At the DFT-HSE06 level, InNOZn [#29] shows a calculated least direct gap of 1.37 eV.

At the r²SCAN+rVV10 level, Na$_2$Se$_4$TbY [#10] shows a hole mass (along b) of 0.58 m_e, a hole mass (along a) of 0.58 m_e and a hole mass (normal to the ab plane) of 2.4 m_e.

According to DFT-r2SCAN, Al$_4$In$_2$P$_5$Sb [#156] has a formation energy of -0.50 eV per atom.

At the DFT-r2SCAN level, BZr$_{16}$ [#164] (spin-restricted) shows a density of 6.31 g/cm³, a cohesive energy of 5.75 eV/atom and a states at Fermi level of 0.676 per eV per atom.

According to DFT-r2SCAN, AgAu$_2$Sn$_8$ [#12] has a states at the Fermi level of 0.42 per eV per atom.

According to DFT-r2SCAN, Bi$_4$CuIn$_2$Ni [#156] has a density of 9.600 g/cm³, a mean distance to the nearest neighbour of 2.842 Å, a lattice constant a of 4.391 Å, a lattice constant c of 12.30 Å and a mean distance from the Ni site to its 8 nearest neighbours of 2.774 Å.

According to SevenNet-l3i5 (machine-learned potential), AlCoNbNi [#216] (+2% [111] uniaxial strain) (remark: without LO-TO splitting) has a highest zone-center phonon frequency of 261 cm⁻¹.

According to r²SCAN+rVV10, Ge$_4$Se$_3$Te [#160] (at 300 kelvin) has a cubic forces at classical thermal displacements percent of harmonic of 24, a four phonon percent of heat carrying phonons scattering of 9 and a tunnelling percent of conductivity of 9.

At the DFT-r2SCAN level, Lu$_{15}$O$_{24}$Y [#5] shows a calculated non-polar reference's band gap of 3.64 eV.

According to DFT-r2SCAN, S$_3$SeZr$_8$ [#44] has an energy of mixing from Zr2S and Zr2Se in the P63/mmc structure of 6.296 meV/atom.

At the DFT-r2SCAN level, Co$_2$FeSi$_6$ [#164] shows a net magnetic moment of 0.00 μB per atom.

At the r²SCAN+rVV10 with HSE06 band edges level, an Al antisite on the Cd site (Al$_{Cd}$) in AlAsCdSe [#160] shows a transition level above valence band (+1/0) of 1.99 eV and a transition level below conduction band (+1/0) of 0.02 eV.

At the DFT-r2SCAN level, the (010) surface of MgZn2S3 [Cmc21] (ending in MgZn2S3 over MgZn2S3, from the bulk band edges) shows a surface ionization energy of 6.48 eV.

At the DFT-r2SCAN level, Y2TiN2 [P4/nmm] shows a formation energy of -1.55 eV per atom.

According to DFT-r2SCAN, ErGaNi [#62] has a shear modulus of 31.2 GPa, a Young's modulus of 85.1 GPa, a Poisson ratio of 0.36, a density of 9.51 g/cm³, a hydrostatic bulk modulus of 104 GPa and a universal anisotropy index of 1.4.

At the r²SCAN+rVV10 level, PdHBr4 [C2/c] shows a mean Bader basin volume (Pd) of 15.3 Å³, a mean Bader basin volume (H) of 3.8 Å³ and a mean Bader basin volume (Br) of 33.1 Å³.

According to r²SCAN+rVV10 shifted to the HSE06 gap, C8H2O3Cl2 [C2/c] has a refractive index at 589 nm (at 28° from c) of 1.53, a refractive index at 589 nm (at 29° from a) of 2.11 and a refractive index at 589 nm (along b) of 2.22.

According to DFT-r2SCAN, Hf$_5$N$_6$Nb [#12] has a calculated band gap with spin-orbit coupling of 0.00 eV.

At the r²SCAN+rVV10 level, BiFrKNa [#164] shows an energy above hull of 11 meV/atom, a density of 4.67 g/cm³, a formation energy with spin-orbit coupling of -0.500 eV/atom and a states at Fermi level with spin-orbit coupling of 0.012 per eV per atom.

At the PBEsol+DMFT level, InMg$_2$Rh [#63] (+3.6% shear deformation between [001] and [010]) shows a largest lasting moment of a d shell in the paramagnet of 0.049 μB, a largest instantaneous moment of a d shell of 1.030 μB and a mass enhancement of the quasiparticles of 1.057.

At the DFT-r2SCAN level, Hf$_3$O$_8$Pb [#3] shows a nearest neighbours (Hf–O) of 2.03 Å and a nearest neighbours (Pb–O) of 2.12 Å.

At the vdW-DF3-opt1 level, Ga$_3$InSb$_4$ [#156] shows a formation energy of -0.08 eV per atom.

According to r²SCAN shifted to the HSE06 gap, F$_8$KLi$_2$Si [#2] has a refractive index at 589 nm (at 33° from a) of 1.34, a refractive index at 589 nm (at 47° from c) of 1.35 and a refractive index at 589 nm (at 35° from b) of 1.51.

At the DFT-r2SCAN level, cubic perovskite CaCoH$_3$ shows a net magnetic moment of 0.00 μB per atom.

At the PBEsol+DMFT level, CoO$_6$PbRu [#149] (pressurized to 2 GPa) shows a largest lasting moment of a d shell in the paramagnet of 1.422 μB and a largest instantaneous moment of a d shell of 2.106 μB.

At the DFT-r2SCAN level, BPt$_2$Sc [#180] shows a colour CIELAB (L*) of 75, a colour CIELAB (a*) of 1, a colour CIELAB (b*) of 6 and a colour CIELAB (C*) of 6.

At the HSE06 with spin–orbit coupling level, GaAs/GaP0.5625Sb0.4375 on GaAs(110) shows a hole barrier from the first layer into the second of -0.317 eV, a calculated first layer's gap of 1.304 eV and a calculated second layer's gap of 1.209 eV.

According to DFT-r2SCAN, Co$_4$In$_6$Sr [#42] has a magnetisation of 0.31 T and a spin polarisation at Fermi level of 85 %.

According to r²SCAN+rVV10 with HSE06 band edges, Fe on Cd's site in zinc-blende CdTe [F-43m] has a transition level above valence band (+1/0) of 0.41 eV and a transition level below conduction band (+1/0) of 1.16 eV. When CdTe (F-43m) is measured, the defect level above the valence band is 0.13 eV (for Fe, donor (0/+), substitutional on cation site) and the defect level above the valence band is 0.6 eV (for Fe, donor, isolated impurity).

At the DFT-r2SCAN level, S$_4$SiZn$_2$ [#121] shows a bulk over shear modulus of 1.76, a longitudinal sound speed of 5.21 km/s, a transverse sound speed of 2.96 km/s, a mean sound speed of 3.29 km/s, a Debye temperature of 357 K and a minimum lattice thermal conductivity of 0.82 W/(m K).

According to DFT-r2SCAN, LaMgAuSn [F-43m] has a wavelength (dip in reflectance) of 420 nm and a reflectance (dip in reflectance) of 51 %.

According to DFT-r2SCAN, simmonsite AlF$_6$LiNa$_2$ has an energy above hull of 0.0 meV/atom, a cohesive energy of 4.70 eV/atom and a density of 3.11 g/cm³.